Q: What does DFT (r2SCAN) give for orthorhombic V3MoRu2 in Cmmm?
A: The average atomic basin volume of vanadium from Bader analysis is 9.7 Å3, the average atomic basin volume of molybdenum from Bader analysis is 16.5 Å3 and the average atomic basin volume of ruthenium from Bader analysis is 18.1 Å3.

Q: What does DFT (r2SCAN) give for P in place of Si at the interface of PtSi(001) on Si(001) (0.84×10¹⁴ per cm²) (remark: the reference site may not be converged; an idealized interface; this method failed its lab check)?
A: The segregation energy relative to bulk silicon is -0.91 eV, the interfacial segregation energy relative to bulk PtSi is -1.82 eV and the partitioning energy (bulk PtSi minus bulk Si) is 0.92 eV.

Task: estimate the hybrid DFT (HSE06) result for Al on Si's site in high-pressure clinoenstatite (MgSiO3) in C2/c.
Answer: trap level E_t − E_v (0/−) 1.45 eV and trap depth E_c − E_t (0/−) 5.18 eV

Task: estimate the r2SCAN+rVV10 result for rhombohedral TlScSe2 in R-3m.
Answer: in-plane (ab) hole effective mass 0.52 mₑ and effective hole mass along the crystallographic c axis 0.13 mₑ

Task: estimate the r2SCAN+U+rVV10 result for trigonal PbMgMnBr6 in P-31c.
Answer: zz component of the Pb electric-field-gradient tensor in its principal axis system -1.19 ×10²¹ V/m², EFG asymmetry parameter η at the Pb site 0.00, zz component of the Mg electric-field-gradient tensor in its principal axis system 0.029 ×10²¹ V/m², EFG asymmetry parameter η at the Mg site 0.00, absolute value of the nuclear quadrupole coupling constant of magnesium 0.140 MHz and highest-frequency Mg NQR line 0.042 MHz

Task: estimate the HSE06 + SOC result for p-type transport in half-Heusler FeZrTe.
Answer: 900 K Seebeck coefficient when doped to 1e+18 carriers per cubic centimeter 805 μV K⁻¹, 900 K Seebeck coefficient when doped to 1e+19 carriers per cubic centimeter 607 μV K⁻¹, 900 K Seebeck coefficient when doped to 1e+20 carriers per cubic centimeter 409 μV K⁻¹ and 900 K Seebeck coefficient when doped to 1e+21 carriers per cubic centimeter 218 μV K⁻¹

Q: What does DFT (r2SCAN) give for hexagonal Ca3PtIn3Si2 in P-62m?
A: The N(E_F) including spin-orbit coupling is 0.26 per eV per atom.

Task: estimate the DFT (r2SCAN) result for cubic Sr2RhTiO6 in Fm-3m.
Answer: bulk modulus K 189 GPa